BEEF-vdW run on PbSnSe2 (P4/mmm), -0.8% (001) biaxial strain finished: volume = 29.5 Å³ per atom
vdW-DF3-opt1 run on CsBr3 (R-3m) finished: volume = 35.0 Å³ per atom